[r2SCAN+rVV10 shifted to the HSE06 gap] K2PtICl3 in Amm2, orthorhombic: calculated absorption onset energy minus bandgap = 1.28 eV, E_onset (direct absorption, α = 10/μm) = 4.04 eV, optical absorption coefficient for vertical transitions at a wavelength of 589 nm = 0.00 per μm, ideal solar cell efficiency for a 0.5 μm thick absorber with direct absorption only = 1.6 %
[r2SCAN shifted to the HSE06 gap with spin–orbit coupling] BiI2Cl in C2/m, monoclinic: calculated absorption onset energy minus bandgap = 0.19 eV, E_onset (direct absorption, α = 10/μm) = 2.42 eV, optical absorption coefficient for vertical transitions at a wavelength of 589 nm = 0.00 per μm, ideal solar cell efficiency for a 0.5 μm thick absorber with direct absorption only = 17.8 %
[r2SCAN+rVV10 shifted to the HSE06 gap] RbTiSe2S in P-1, triclinic: calculated absorption onset energy minus bandgap = 0.45 eV, E_onset (direct absorption, α = 10/μm) = 2.12 eV, ideal solar cell efficiency for a 0.5 μm thick absorber with direct absorption only = 22.9 %
[r2SCAN shifted to the HSE06 gap] Ce3BeCrS7 in P6_3, hexagonal: calculated absorption onset energy minus bandgap = 0.03 eV, E_onset (direct absorption, α = 10/μm) = 2.17 eV, optical absorption coefficient for vertical transitions at a wavelength of 589 nm = 0.00 per μm, ideal solar cell efficiency for a 0.5 μm thick absorber with direct absorption only = 17.9 %
[r2SCAN+rVV10 shifted to the HSE06 gap] V2SiTe4 in P2_1/c, monoclinic: calculated absorption onset energy minus bandgap = 0.18 eV, E_onset (direct absorption, α = 10/μm) = 1.48 eV, optical absorption coefficient for vertical transitions at a wavelength of 589 nm = 30 per μm, ideal solar cell efficiency for a 0.5 μm thick absorber with direct absorption only = 28.6 %
[r2SCAN+U+rVV10 shifted to the HSE06 gap] CsCoRuCl6 in C2: calculated absorption onset energy minus bandgap = 0.13 eV, E_onset (direct absorption, α = 10/μm) = 3.70 eV, optical absorption coefficient for vertical transitions at a wavelength of 589 nm = 0.00 per μm, ideal solar cell efficiency for a 0.5 μm thick absorber with direct absorption only = 9.3 %
[r2SCAN+rVV10 shifted to the HSE06 gap] Rb2TeSe4 in C2/m, monoclinic: calculated absorption onset energy minus bandgap = 0.13 eV, E_onset (direct absorption, α = 10/μm) = 2.09 eV, optical absorption coefficient for vertical transitions at a wavelength of 589 nm = 11 per μm, ideal solar cell efficiency for a 0.5 μm thick absorber with direct absorption only = 24.5 %
[r2SCAN+rVV10 shifted to the HSE06 gap] Sn2SF2 in C2/m, monoclinic: calculated absorption onset energy minus bandgap = 0.28 eV, E_onset (direct absorption, α = 10/μm) = 3.03 eV, optical absorption coefficient for vertical transitions at a wavelength of 589 nm = 0.00 per μm, ideal solar cell efficiency for a 0.5 μm thick absorber with direct absorption only = 12.3 %
[r2SCAN shifted to the HSE06 gap] Na2Pr4O2Cl9 in P2_1/m, monoclinic (remark: 4f levels left out): calculated absorption onset energy minus bandgap = 0.03 eV, E_onset (direct absorption, α = 10/μm) = 2.36 eV, optical absorption coefficient for vertical transitions at a wavelength of 589 nm = 2.7 per μm, ideal solar cell efficiency for a 0.5 μm thick absorber with direct absorption only = 31.0 %
[r2SCAN shifted to the HSE06 gap] Ag2Cu2NpS4 in C2/m: calculated absorption onset energy minus bandgap = 0.37 eV, E_onset (direct absorption, α = 10/μm) = 2.01 eV, optical absorption coefficient for vertical transitions at a wavelength of 589 nm = 11 per μm, ideal solar cell efficiency for a 0.5 μm thick absorber with direct absorption only = 24.0 %
[r2SCAN+rVV10 shifted to the HSE06 gap] Sn2SeS in Pmc21: calculated absorption onset energy minus bandgap = 0.58 eV, E_onset (direct absorption, α = 10/μm) = 1.95 eV, optical absorption coefficient for vertical transitions at a wavelength of 589 nm = 26 per μm, ideal solar cell efficiency for a 0.5 μm thick absorber with direct absorption only = 16.8 %
[r2SCAN shifted to the HSE06 gap] Ca2YNpN4 in P2/m, monoclinic: calculated absorption onset energy minus bandgap = 0.03 eV, E_onset (direct absorption, α = 10/μm) = 2.40 eV, optical absorption coefficient for vertical transitions at a wavelength of 589 nm = 4.4 per μm, ideal solar cell efficiency for a 0.5 μm thick absorber with direct absorption only = 27.2 %
[r2SCAN+rVV10 shifted to the HSE06 gap] RbLiY2Se4 in Cmcm, orthorhombic: calculated absorption onset energy minus bandgap = 0.44 eV, E_onset (direct absorption, α = 10/μm) = 3.55 eV, optical absorption coefficient for vertical transitions at a wavelength of 589 nm = 0.00 per μm, ideal solar cell efficiency for a 0.5 μm thick absorber with direct absorption only = 6.3 %
[r2SCAN+rVV10 shifted to the HSE06 gap] Na3Bi2ScTe6 in C2/m: calculated absorption onset energy minus bandgap = 0.24 eV, E_onset (direct absorption, α = 10/μm) = 2.33 eV, optical absorption coefficient for vertical transitions at a wavelength of 589 nm = 0.00 per μm, ideal solar cell efficiency for a 0.5 μm thick absorber with direct absorption only = 14.8 %
[r2SCAN+rVV10 shifted to the HSE06 gap] RbCeHgTe3 in Cmcm, orthorhombic: calculated absorption onset energy minus bandgap = 0.71 eV, E_onset (direct absorption, α = 10/μm) = 3.04 eV, optical absorption coefficient for vertical transitions at a wavelength of 589 nm = 0.39 per μm, ideal solar cell efficiency for a 0.5 μm thick absorber with direct absorption only = 9.8 %
[r2SCAN shifted to the HSE06 gap] Li3CuZr2S6 in C2/m, monoclinic: calculated absorption onset energy minus bandgap = 0.41 eV, E_onset (direct absorption, α = 10/μm) = 2.06 eV, optical absorption coefficient for vertical transitions at a wavelength of 589 nm = 19 per μm, ideal solar cell efficiency for a 0.5 μm thick absorber with direct absorption only = 20.3 %
[r2SCAN+U shifted to the HSE06 gap] Ni(SO4)2 in R3, rhombohedral: calculated absorption onset energy minus bandgap = 0.03 eV, E_onset (direct absorption, α = 10/μm) = 1.85 eV, optical absorption coefficient for vertical transitions at a wavelength of 589 nm = 14 per μm, ideal solar cell efficiency for a 0.5 μm thick absorber with direct absorption only = 28.9 %
[r2SCAN shifted to the HSE06 gap] NdCrOS2 in C2/m, monoclinic (remark: 4f levels left out): calculated absorption onset energy minus bandgap = 0.83 eV, E_onset (direct absorption, α = 10/μm) = 2.31 eV, optical absorption coefficient for vertical transitions at a wavelength of 589 nm = 3.4 per μm, ideal solar cell efficiency for a 0.5 μm thick absorber with direct absorption only = 11.4 %
[r2SCAN+rVV10 shifted to the HSE06 gap] GeS in Cmcm, orthorhombic: calculated absorption onset energy minus bandgap = 0.70 eV, E_onset (direct absorption, α = 10/μm) = 1.86 eV, optical absorption coefficient for vertical transitions at a wavelength of 589 nm = 29 per μm, ideal solar cell efficiency for a 0.5 μm thick absorber with direct absorption only = 13.8 %
[r2SCAN+rVV10 shifted to the HSE06 gap] CdS in I4/m, tetragonal: calculated absorption onset energy minus bandgap = 0.09 eV, E_onset (direct absorption, α = 10/μm) = 3.42 eV, optical absorption coefficient for vertical transitions at a wavelength of 589 nm = 0.00 per μm, ideal solar cell efficiency for a 0.5 μm thick absorber with direct absorption only = 13.5 %
[r2SCAN+rVV10 shifted to the HSE06 gap] C11H9F2N5OS in P-1, triclinic: calculated absorption onset energy minus bandgap = 0.02 eV, E_onset (direct absorption, α = 10/μm) = 2.65 eV, optical absorption coefficient for vertical transitions at a wavelength of 589 nm = 0.00 per μm, ideal solar cell efficiency for a 0.5 μm thick absorber with direct absorption only = 10.1 %
[r2SCAN shifted to the HSE06 gap] La2CuInSe5 in Pnma, orthorhombic: calculated absorption onset energy minus bandgap = 0.22 eV, E_onset (direct absorption, α = 10/μm) = 2.32 eV, optical absorption coefficient for vertical transitions at a wavelength of 589 nm = 5.2 per μm, ideal solar cell efficiency for a 0.5 μm thick absorber with direct absorption only = 26.2 %
[r2SCAN shifted to the HSE06 gap] RbAu(N3)4 in C2/c, monoclinic: calculated absorption onset energy minus bandgap = 0.09 eV, E_onset (direct absorption, α = 10/μm) = 3.22 eV, optical absorption coefficient for vertical transitions at a wavelength of 589 nm = 0.00 per μm, ideal solar cell efficiency for a 0.5 μm thick absorber with direct absorption only = 7.6 %
[r2SCAN+rVV10 shifted to the HSE06 gap] Rb3NaCe3Se8 in R-3m, rhombohedral: calculated absorption onset energy minus bandgap = 0.13 eV, E_onset (direct absorption, α = 10/μm) = 2.14 eV, optical absorption coefficient for vertical transitions at a wavelength of 589 nm = 7.3 per μm, ideal solar cell efficiency for a 0.5 μm thick absorber with direct absorption only = 26.7 %
[r2SCAN shifted to the HSE06 gap] Ba2MgB2S6 in R-3m, rhombohedral: calculated absorption onset energy minus bandgap = 1.76 eV, E_onset (direct absorption, α = 10/μm) = 3.91 eV, optical absorption coefficient for vertical transitions at a wavelength of 589 nm = 0.00 per μm, ideal solar cell efficiency for a 0.5 μm thick absorber with direct absorption only = 2.8 %
[r2SCAN+U shifted to the HSE06 gap] SrLaTi2O6 in Pc, monoclinic: calculated absorption onset energy minus bandgap = 0.43 eV, E_onset (direct absorption, α = 10/μm) = 1.39 eV, ideal solar cell efficiency for a 0.5 μm thick absorber with direct absorption only = 17.3 %
[r2SCAN shifted to the HSE06 gap] TiTaSbO6 in P-31c, trigonal: calculated absorption onset energy minus bandgap = 0.39 eV, E_onset (direct absorption, α = 10/μm) = 3.18 eV, optical absorption coefficient for vertical transitions at a wavelength of 589 nm = 0.00 per μm, ideal solar cell efficiency for a 0.5 μm thick absorber with direct absorption only = 12.8 %
[r2SCAN+U shifted to the HSE06 gap] In3CrF6 in P4/mnc, tetragonal: calculated absorption onset energy minus bandgap = 0.91 eV, E_onset (direct absorption, α = 10/μm) = 3.69 eV, optical absorption coefficient for vertical transitions at a wavelength of 589 nm = 0.00 per μm, ideal solar cell efficiency for a 0.5 μm thick absorber with direct absorption only = 1.2 %
[r2SCAN shifted to the HSE06 gap] Li3MnCr2S6 in C2/m, monoclinic: calculated absorption onset energy minus bandgap = 0.13 eV, E_onset (direct absorption, α = 10/μm) = 1.76 eV, optical absorption coefficient for vertical transitions at a wavelength of 589 nm = 7.0 per μm, ideal solar cell efficiency for a 0.5 μm thick absorber with direct absorption only = 22.9 %
[r2SCAN shifted to the HSE06 gap] AcAlRuO6 in P-31c, trigonal: calculated absorption onset energy minus bandgap = 0.05 eV, E_onset (direct absorption, α = 10/μm) = 1.68 eV, optical absorption coefficient for vertical transitions at a wavelength of 589 nm = 5.8 per μm, ideal solar cell efficiency for a 0.5 μm thick absorber with direct absorption only = 29.8 %
[r2SCAN+rVV10 shifted to the HSE06 gap] Pb2CdS3 in Imm2, orthorhombic: calculated absorption onset energy minus bandgap = 0.58 eV, E_onset (direct absorption, α = 10/μm) = 2.41 eV, optical absorption coefficient for vertical transitions at a wavelength of 589 nm = 4.2 per μm, ideal solar cell efficiency for a 0.5 μm thick absorber with direct absorption only = 16.4 %
[r2SCAN+rVV10 shifted to the HSE06 gap] Ag2OF3 in P-1, triclinic: calculated absorption onset energy minus bandgap = 0.04 eV, E_onset (direct absorption, α = 10/μm) = 1.87 eV, optical absorption coefficient for vertical transitions at a wavelength of 589 nm = 16 per μm, ideal solar cell efficiency for a 0.5 μm thick absorber with direct absorption only = 25.6 %